| Compound | Symmetry | Theory | Result |
|---|---|---|---|
| Sn3Si7 | R3m, No. 160 | GFN1-xTB (tight binding) | unit cell volume (hexagonal axes) 742.9 Å³; number of atoms in the cell 30 |
| ZnPd2Ca2 | Immm, No. 71 | DFT (PBE) | volume of the unit cell (Z = 2) 217.9 Å³; volume per atom 21.79 Å³ |
| ReMoS4 | P-6m2, No. 187 | rev-vdW-DF2 | conventional cell volume (Z = 1) 105.9 Å³; volume per atom 17.66 Å³ |
| In3PAsN | Pm, No. 6 | PW91 | volume of the conventional unit cell (Z = 2) 286.2 Å³ |
| Sr2Rh3PtAs4 | P-4m2 | DFT (r2SCAN) | volume of the unit cell (10 atoms) 190.9 Å³ |
| RuLaF7 | P21/c, No. 14 | r2SCAN+rVV10 | unit cell volume 960.5 Å³; number of formula units Z 8 |
| RhBi8Y7Sr16O48 | P-1, No. 2 | r2SCANh | conventional cell volume 1162 Å³; number of atoms in the cell 80; volume per atom 14.53 Å³ |
| GeSi3O8 | P3m1, No. 156 | DFT (PBEsol) | conventional cell volume 215.7 Å³; number of atoms in the cell 12 |